DFT results

Ca3Fe2Si3O12 garnet
functional: DFT (r2SCAN)
unit cell volume: 1752 Å³
number of atoms in the cell: 160

Ca2CuN2 (#12)
functional: DFT (r2SCAN)
volume of the unit cell (Z = 4): 312.3 Å³

HfNi6Si6 (P6/mmm)
functional: DFT (PBE)
volume of the conventional unit cell: 160.0 Å³
number of atoms in the cell: 13
volume per atom: 12.31 Å³

Zr3Ta3NiGe2 (#189)
functional: PET-OMat-S (machine-learned potential)
unit-cell volume (9 atoms): 162.6 Å³
volume per atom: 18.07 Å³